triclinic PtSi3As2 (#1) / r²SCAN (remark: signs depend on the cell's orientation) / piezo coefficient d31 -0.6 pC/N / piezo coefficient d32 -0.5 pC/N / piezo coefficient d33 1.4 pC/N / piezo coefficient d34 -3.3 pC/N / piezo coefficient d35 0.6 pC/N / piezo coefficient d36 0.0 pC/N
tetragonal Pd2Pt2CoNi (#99), superlattice period 1 + 1 / EAM (force field) / volume 13.5 Å³/atom
amorphous Ge42As7Te29Se22 / r2SCAN+rVV10 (remark: a learned potential made the glass) / ρ 5.09 g/cc
cubic Sc4Os7Ge6 (#229) / Meep, on r2SCAN / wire-grid PER at 365 nm 43.8 dB / wire grid polarizer transmission (365 nm) 62 %